Computed values

Calculations on Ba1 Bi1 La1 Ni1 O6 [P1] with r2SCAN+U yield a magnetic moment of 0.0 μB/atom.

With DFT-PBEsol, we obtain for In5 N4 P1 [R3m] (under an applied pressure of 10 GPa) a lowest optical phonon at the zone centre (negative if imaginary) of 23.40 cm⁻¹.

With DFT (r2SCAN), we obtain for Li4ScPu3Se8 [R-3m] a nearest neighbours (Sc–Se) of 2.77 Å, a nearest neighbours (Li–Se) of 2.83 Å and a nearest neighbours (Pu–Se) of 2.90 Å.

Calculations on Hf3 Rh3 Zr2 [Immm] with DFT (r2SCAN) yield a permittivity at 633 nm (ε1) of -7.1 and a permittivity at 633 nm (ε2) of 24.